Simulation summary

Task: estimate the r2SCAN result for Ag7 Mg1 (#139).
Answer: formation enthalpy -0.1 eV per atom